DFT results

1. Cr3Si-type V3Ge: PBEsol, Reuss's bound at 300 K Reuss bulk modulus at 300 K by PBEsol 194.8 GPa; vs experiment: bulk modulus 168 GPa